Simulation summary

Compound, Symmetry, Method, Result
ZnBi2SnO6, R3, SevenNet-0 (machine-learned potential), "conventional cell volume (hexagonal axes, 30 atoms) 419.8 Å³; volume per atom 13.99 Å³"
C2SY3, P63/mmc, DFT (PBEsol), conventional cell volume 211.9 Å³; number of formula units Z 2
Hg4S3Te5Zn4, P3m1, DFT (PBEsol), conventional cell volume 443.6 Å³; number of formula units Z 1
CdMg7O8, P3m1, hybrid DFT (HSE06), conventional cell volume 197.4 Å³; number of formula units Z 1
Nb2O8W, Pmmn, DFT (r2SCAN), conventional cell volume (Z = 2) 307.8 Å³
O4RuTl, Imma, DFT (r2SCAN), conventional cell volume 308.2 Å³; number of formula units Z 4
O14Pb5Zr5, P1, r²SCAN+U+rVV10, conventional cell volume (24 atoms) 363.6 Å³
Co2N7Rb4W2, P-1, DFT (r2SCAN), conventional cell volume 582.3 Å³; number of atoms in the cell 30